Ba₃ScRuAsO₄ in P4/nmm was studied in r2SCAN+rVV10, where its computed electronic band gap equals 0.0 eV.